First-principles data

| crystal | symmetry | case | theory | total (electronic + ionic) dielectric constant | lab value |
|---|---|---|---|---|---|
| zincblende GaAs | - | - | DFT (LDA) | 15.8 | static permittivity 13.2 (zincblende, 300 K) |
| PtCrSbO6 | P42nm, #102 | - | r2SCAN+U and PBEsol+U | 11.5 | - |
| MgHfV2O6 | P1, #1 | - | r2SCAN+U and HSE06 | 14.6 | - |
| Ag2Ga2TeS3 | C2 | - | DFT-r2SCAN | 10.1 | - |
| GeS2 | Fdd2, #43 | under +4.5% shear between [001] and [010] | DFT-r2SCAN | 6.2 | - |
| CaMgSn2O6 | R3, #146 | - | r2SCAN+D3(BJ) | 10.1 | - |
| n = 3 Ruddlesden-Popper Ca4Ti3O10 | - | - | DFT-r2SCAN | 195.0 | - |
| BaY2S4 | Pnma, #62 | - | r2SCAN and r2SCAN+rVV10 | 13.8 | - |